Simulation summary

As1 Au1 Ba1 Sr1 (F-43m) was studied in hybrid DFT (HSE06), where its calculated minimum vertical gap between the valence and conduction bands equals 1.25 eV, its calculated Eg^SOC equals 0.80 eV and its calculated direct band gap with SOC equals 1.19 eV. Ag2 Br6 Na1 Y1 (R3) was studied in hybrid DFT (HSE06), where its calculated minimum vertical gap between the valence and conduction bands equals 3.64 eV and its calculated Eg^SOC equals 3.61 eV. Li5 Ni1 O8 Si2 (C2) was studied in hybrid DFT (HSE06), where its calculated minimum vertical gap between the valence and conduction bands equals 2.67 eV. Within hybrid DFT (HSE06), Am1 O6 Ra2 Yb1 (Fm-3m) is found to have a calculated minimum vertical gap between the valence and conduction bands of 3.08 eV. Cs2TaVN4 (F-43m) was studied in hybrid DFT (HSE06), where its calculated minimum vertical gap between the valence and conduction bands equals 2.04 eV and its calculated Eg^SOC equals 2.01 eV. Ag1 Al3 As2 Te2 (Cm) was studied in hybrid DFT (HSE06), where its calculated minimum vertical gap between the valence and conduction bands equals 0.87 eV and its calculated Eg^SOC equals 0.79 eV. Mg1 Se1 Te1 Zn1 (R3m) was studied in r2SCAN+rVV10, where its calculated minimum vertical gap between the valence and conduction bands equals 2.17 eV and its calculated Eg^SOC equals 1.92 eV. Hf1 K2 Li2 Se4 (C2/m) was studied in hybrid DFT (HSE06), where its calculated minimum vertical gap between the valence and conduction bands equals 1.87 eV, its calculated Eg^SOC equals 1.78 eV and its calculated direct band gap with SOC equals 1.78 eV.